Calculated properties

sulvanite-type Cu3Se4Ta; r2SCAN meta-GGA; ratio of bulk modulus to shear modulus 1.55; longitudinal speed of sound 3.35 km s⁻¹; transverse wave speed cT 1.97 km s⁻¹; mean acoustic wave velocity 2.19 km s⁻¹; ΘD 230 K; κL,min 0.51 W/(m K)
Rb2V3O8 in P4bm; r2SCAN+U; ratio of bulk modulus to shear modulus 1.94; longitudinal speed of sound 4.56 km s⁻¹; transverse wave speed cT 2.52 km s⁻¹; mean acoustic wave velocity 2.81 km s⁻¹; ΘD 325 K; κL,min 0.81 W/(m K)
Ag3PSe4 in #31; r2SCAN meta-GGA; ratio of bulk modulus to shear modulus 3.31; longitudinal speed of sound 3.20 km s⁻¹; transverse wave speed cT 1.48 km s⁻¹; mean acoustic wave velocity 1.67 km s⁻¹; ΘD 172 K; κL,min 0.41 W/(m K)
Ag4Sr5Zn in #123; r2SCAN meta-GGA (remark: metallic, and in good metals electrons carry most of the heat); ratio of bulk modulus to shear modulus 2.00; longitudinal speed of sound 3.13 km s⁻¹; transverse wave speed cT 1.72 km s⁻¹; mean acoustic wave velocity 1.91 km s⁻¹; ΘD 184 K; κL,min 0.38 W/(m K)
C18H20Au2N8 in #2; r2SCAN+rVV10; ratio of bulk modulus to shear modulus 2.39; longitudinal speed of sound 3.13 km s⁻¹; transverse wave speed cT 1.62 km s⁻¹; mean acoustic wave velocity 1.81 km s⁻¹; ΘD 253 K; κL,min 0.78 W/(m K)
In6Mg5Sr in #65; r2SCAN meta-GGA (remark: metallic, and in good metals electrons carry most of the heat); ratio of bulk modulus to shear modulus 2.27; longitudinal speed of sound 3.61 km s⁻¹; transverse wave speed cT 1.90 km s⁻¹; mean acoustic wave velocity 2.12 km s⁻¹; ΘD 218 K; κL,min 0.49 W/(m K)
FORh in #4; r2SCAN meta-GGA; ratio of bulk modulus to shear modulus 2.54; longitudinal speed of sound 5.77 km s⁻¹; transverse wave speed cT 2.93 km s⁻¹; mean acoustic wave velocity 3.28 km s⁻¹; ΘD 432 K; κL,min 1.3 W/(m K)
MgSnZr6 in #187; r2SCAN meta-GGA (remark: metallic, and in good metals electrons carry most of the heat); ratio of bulk modulus to shear modulus 2.02; longitudinal speed of sound 4.96 km s⁻¹; transverse wave speed cT 2.71 km s⁻¹; mean acoustic wave velocity 3.02 km s⁻¹; ΘD 319 K; κL,min 0.73 W/(m K)
F6MnSn2 in #15; r2SCAN+U; ratio of bulk modulus to shear modulus 1.04; longitudinal speed of sound 2.51 km s⁻¹; transverse wave speed cT 1.63 km s⁻¹; mean acoustic wave velocity 1.79 km s⁻¹; ΘD 203 K; κL,min 0.47 W/(m K)
MgNi4P2 in #136; r2SCAN meta-GGA (remark: metallic, and in good metals electrons carry most of the heat); ratio of bulk modulus to shear modulus 2.73; longitudinal speed of sound 6.42 km s⁻¹; transverse wave speed cT 3.18 km s⁻¹; mean acoustic wave velocity 3.57 km s⁻¹; ΘD 464 K; κL,min 1.4 W/(m K)
RuBi4Br2 in C2/m; r2SCAN+rVV10; ratio of bulk modulus to shear modulus 2.71; longitudinal speed of sound 1.87 km s⁻¹; transverse wave speed cT 0.93 km s⁻¹; mean acoustic wave velocity 1.04 km s⁻¹; ΘD 98 K; κL,min 0.21 W/(m K)
AgInPd2Sc4 in #166; r2SCAN meta-GGA (remark: metallic, and in good metals electrons carry most of the heat); ratio of bulk modulus to shear modulus 3.00; longitudinal speed of sound 4.68 km s⁻¹; transverse wave speed cT 2.25 km s⁻¹; mean acoustic wave velocity 2.53 km s⁻¹; ΘD 280 K; κL,min 0.71 W/(m K)
CrNi15Zn4 in #123; r2SCAN meta-GGA (remark: metallic, and in good metals electrons carry most of the heat); ratio of bulk modulus to shear modulus 2.23; longitudinal speed of sound 5.86 km s⁻¹; transverse wave speed cT 3.10 km s⁻¹; mean acoustic wave velocity 3.47 km s⁻¹; ΘD 465 K; κL,min 1.4 W/(m K)
PPtTm in #187; r2SCAN meta-GGA (remark: metallic, and in good metals electrons carry most of the heat); ratio of bulk modulus to shear modulus 2.86; longitudinal speed of sound 4.20 km s⁻¹; transverse wave speed cT 2.05 km s⁻¹; mean acoustic wave velocity 2.30 km s⁻¹; ΘD 260 K; κL,min 0.66 W/(m K)
La4C2F5 in Immm; r2SCAN meta-GGA (remark: metallic, and in good metals electrons carry most of the heat); ratio of bulk modulus to shear modulus 2.20; longitudinal speed of sound 4.29 km s⁻¹; transverse wave speed cT 2.28 km s⁻¹; mean acoustic wave velocity 2.55 km s⁻¹; ΘD 286 K; κL,min 0.70 W/(m K)
Ag2CaCoF6 in #14; r2SCAN+U; ratio of bulk modulus to shear modulus 3.66; longitudinal speed of sound 4.67 km s⁻¹; transverse wave speed cT 2.09 km s⁻¹; mean acoustic wave velocity 2.36 km s⁻¹; ΘD 293 K; κL,min 0.86 W/(m K)
CLiNS in #62; r2SCAN meta-GGA; ratio of bulk modulus to shear modulus 1.78; longitudinal speed of sound 4.71 km s⁻¹; transverse wave speed cT 2.67 km s⁻¹; mean acoustic wave velocity 2.97 km s⁻¹; ΘD 358 K; κL,min 0.92 W/(m K)
GeHf2P in #194; r2SCAN meta-GGA (remark: metallic, and in good metals electrons carry most of the heat); ratio of bulk modulus to shear modulus 1.80; longitudinal speed of sound 4.81 km s⁻¹; transverse wave speed cT 2.72 km s⁻¹; mean acoustic wave velocity 3.02 km s⁻¹; ΘD 337 K; κL,min 0.80 W/(m K)
MgS4Zn3 in #215; r2SCAN meta-GGA; ratio of bulk modulus to shear modulus 2.40; longitudinal speed of sound 5.65 km s⁻¹; transverse wave speed cT 2.93 km s⁻¹; mean acoustic wave velocity 3.28 km s⁻¹; ΘD 357 K; κL,min 0.86 W/(m K)
As2Ni8Si in #12; r2SCAN meta-GGA (remark: metallic, and in good metals electrons carry most of the heat); ratio of bulk modulus to shear modulus 3.76; longitudinal speed of sound 5.50 km s⁻¹; transverse wave speed cT 2.43 km s⁻¹; mean acoustic wave velocity 2.75 km s⁻¹; ΘD 363 K; κL,min 1.1 W/(m K)
Mg2Mn2O9Ta2 in #165; r2SCAN+U; ratio of bulk modulus to shear modulus 2.33; longitudinal speed of sound 6.24 km s⁻¹; transverse wave speed cT 3.26 km s⁻¹; mean acoustic wave velocity 3.64 km s⁻¹; ΘD 484 K; κL,min 1.4 W/(m K)
InMoNb2 in #123; r2SCAN meta-GGA (remark: metallic, and in good metals electrons carry most of the heat); ratio of bulk modulus to shear modulus 2.73; longitudinal speed of sound 5.22 km s⁻¹; transverse wave speed cT 2.59 km s⁻¹; mean acoustic wave velocity 2.91 km s⁻¹; ΘD 329 K; κL,min 0.84 W/(m K)
AuCa2Si3 in #69; r2SCAN meta-GGA (remark: metallic, and in good metals electrons carry most of the heat); ratio of bulk modulus to shear modulus 1.40; longitudinal speed of sound 5.63 km s⁻¹; transverse wave speed cT 3.40 km s⁻¹; mean acoustic wave velocity 3.76 km s⁻¹; ΘD 404 K; κL,min 0.90 W/(m K)
YHf3N4 in P63/mmc; r2SCAN meta-GGA (remark: metallic, and in good metals electrons carry most of the heat); ratio of bulk modulus to shear modulus 1.49; longitudinal speed of sound 6.31 km s⁻¹; transverse wave speed cT 3.76 km s⁻¹; mean acoustic wave velocity 4.16 km s⁻¹; ΘD 538 K; κL,min 1.5 W/(m K)
In3Mg3Ni2Pt in #189; r2SCAN meta-GGA (remark: metallic, and in good metals electrons carry most of the heat); ratio of bulk modulus to shear modulus 2.32; longitudinal speed of sound 4.22 km s⁻¹; transverse wave speed cT 2.21 km s⁻¹; mean acoustic wave velocity 2.47 km s⁻¹; ΘD 284 K; κL,min 0.72 W/(m K)
GeSb2Sr2 in #14; r2SCAN+rVV10; ratio of bulk modulus to shear modulus 1.57; longitudinal speed of sound 3.64 km s⁻¹; transverse wave speed cT 2.14 km s⁻¹; mean acoustic wave velocity 2.37 km s⁻¹; ΘD 222 K; κL,min 0.44 W/(m K)
S2Zr in #227; r2SCAN meta-GGA; ratio of bulk modulus to shear modulus 1.47; longitudinal speed of sound 4.82 km s⁻¹; transverse wave speed cT 2.88 km s⁻¹; mean acoustic wave velocity 3.19 km s⁻¹; ΘD 329 K; κL,min 0.71 W/(m K)
Fe2Ge3Sc3 in #63; r2SCAN meta-GGA (remark: metallic, and in good metals electrons carry most of the heat); ratio of bulk modulus to shear modulus 1.81; longitudinal speed of sound 5.59 km s⁻¹; transverse wave speed cT 3.15 km s⁻¹; mean acoustic wave velocity 3.51 km s⁻¹; ΘD 405 K; κL,min 1.0 W/(m K)
F12NiTa2 in #2; r2SCAN+U+rVV10; ratio of bulk modulus to shear modulus 1.35; longitudinal speed of sound 3.06 km s⁻¹; transverse wave speed cT 1.87 km s⁻¹; mean acoustic wave velocity 2.07 km s⁻¹; ΘD 262 K; κL,min 0.69 W/(m K)
LaRuRhB2 in F222; r2SCAN meta-GGA (remark: metallic, and in good metals electrons carry most of the heat); ratio of bulk modulus to shear modulus 2.88; longitudinal speed of sound 5.64 km s⁻¹; transverse wave speed cT 2.75 km s⁻¹; mean acoustic wave velocity 3.09 km s⁻¹; ΘD 372 K; κL,min 1.0 W/(m K)
MgFe2O4 in Fd-3m; r2SCAN+U; ratio of bulk modulus to shear modulus 2.35; longitudinal speed of sound 7.89 km s⁻¹; transverse wave speed cT 4.11 km s⁻¹; mean acoustic wave velocity 4.60 km s⁻¹; ΘD 619 K; κL,min 1.8 W/(m K)
CuMg2O3 in C2/m; r2SCAN meta-GGA; ratio of bulk modulus to shear modulus 1.56; longitudinal speed of sound 7.81 km s⁻¹; transverse wave speed cT 4.59 km s⁻¹; mean acoustic wave velocity 5.08 km s⁻¹; ΘD 716 K; κL,min 2.1 W/(m K)